{"formula": "MgTa2B6", "sg": "P6/mmm, hexagonal", "xc": "r2SCAN meta-GGA", "remark": "metallic, and in good metals electrons carry most of the heat", "bulk over shear modulus": 1.09, "longitudinal sound speed [km/s]": 8.00, "transverse sound speed [km/s]": 5.14, "mean sound speed [km/s]": 5.64, "Debye temperature [K]": 806, "minimum lattice thermal conductivity [W/(m K)]": 2.3}
{"formula": "ZnCoF4", "sg": "C2/c, monoclinic", "xc": "r²SCAN+U", "bulk over shear modulus": 1.95, "longitudinal sound speed [km/s]": 4.30, "transverse sound speed [km/s]": 2.38, "mean sound speed [km/s]": 2.65, "Debye temperature [K]": 355, "minimum lattice thermal conductivity [W/(m K)]": 1.0}
{"formula": "Mg4Zr", "sg": "I4/mmm", "xc": "r2SCAN meta-GGA", "remark": "metallic, and in good metals electrons carry most of the heat", "bulk over shear modulus": 1.50, "longitudinal sound speed [km/s]": 5.79, "transverse sound speed [km/s]": 3.43, "mean sound speed [km/s]": 3.80, "Debye temperature [K]": 402, "minimum lattice thermal conductivity [W/(m K)]": 0.89}
{"formula": "Mg4Cu", "sg": "I4/m", "xc": "r2SCAN meta-GGA", "remark": "metallic, and in good metals electrons carry most of the heat", "bulk over shear modulus": 2.03, "longitudinal sound speed [km/s]": 5.36, "transverse sound speed [km/s]": 2.92, "mean sound speed [km/s]": 3.26, "Debye temperature [K]": 361, "minimum lattice thermal conductivity [W/(m K)]": 0.86}
{"formula": "CuInHfTe2Se", "sg": "Cmcm", "xc": "r²SCAN+rVV10", "bulk over shear modulus": 1.45, "longitudinal sound speed [km/s]": 3.22, "transverse sound speed [km/s]": 1.93, "mean sound speed [km/s]": 2.13, "Debye temperature [K]": 217, "minimum lattice thermal conductivity [W/(m K)]": 0.46}
{"formula": "Fe3Ir5", "sg": "Cmmm, orthorhombic", "xc": "r2SCAN meta-GGA", "remark": "metallic, and in good metals electrons carry most of the heat", "bulk over shear modulus": 1.96, "longitudinal sound speed [km/s]": 5.18, "transverse sound speed [km/s]": 2.85, "mean sound speed [km/s]": 3.18, "Debye temperature [K]": 397, "minimum lattice thermal conductivity [W/(m K)]": 1.1}
{"formula": "La2PtCu3", "sg": "Fmmm, orthorhombic", "xc": "r2SCAN meta-GGA", "remark": "metallic, and in good metals electrons carry most of the heat", "bulk over shear modulus": 6.03, "longitudinal sound speed [km/s]": 3.43, "transverse sound speed [km/s]": 1.27, "mean sound speed [km/s]": 1.44, "Debye temperature [K]": 155, "minimum lattice thermal conductivity [W/(m K)]": 0.44}
{"formula": "Cu3ZnTe4", "sg": "P-43m, cubic", "xc": "r2SCAN meta-GGA", "remark": "metallic, and in good metals electrons carry most of the heat", "bulk over shear modulus": 3.86, "longitudinal sound speed [km/s]": 2.77, "transverse sound speed [km/s]": 1.21, "mean sound speed [km/s]": 1.37, "Debye temperature [K]": 141, "minimum lattice thermal conductivity [W/(m K)]": 0.35}
{"formula": "YBiIrO6", "sg": "P-31c", "xc": "r2SCAN meta-GGA", "bulk over shear modulus": 2.12, "longitudinal sound speed [km/s]": 4.97, "transverse sound speed [km/s]": 2.67, "mean sound speed [km/s]": 2.98, "Debye temperature [K]": 369, "minimum lattice thermal conductivity [W/(m K)]": 0.99}
{"formula": "FeSnIrO6", "sg": "P-31c, trigonal", "xc": "r²SCAN+U", "bulk over shear modulus": 2.35, "longitudinal sound speed [km/s]": 6.14, "transverse sound speed [km/s]": 3.20, "mean sound speed [km/s]": 3.58, "Debye temperature [K]": 479, "minimum lattice thermal conductivity [W/(m K)]": 1.4}
{"formula": "half-Heusler ZrRuTe", "xc": "r2SCAN meta-GGA", "bulk over shear modulus": 2.26, "longitudinal sound speed [km/s]": 5.30, "transverse sound speed [km/s]": 2.80, "mean sound speed [km/s]": 3.13, "Debye temperature [K]": 339, "minimum lattice thermal conductivity [W/(m K)]": 0.80}
{"formula": "Bi4V2O11", "sg": "P1, triclinic", "xc": "r²SCAN+rVV10", "bulk over shear modulus": 1.84, "longitudinal sound speed [km/s]": 2.93, "transverse sound speed [km/s]": 1.65, "mean sound speed [km/s]": 1.83, "Debye temperature [K]": 212, "minimum lattice thermal conductivity [W/(m K)]": 0.53}